Calculations on K2AgP [Cmcm] with r2SCAN yield a unit-cell volume (16 atoms) of 449.3 Å³ and a volume per atom of 28.08 Å³.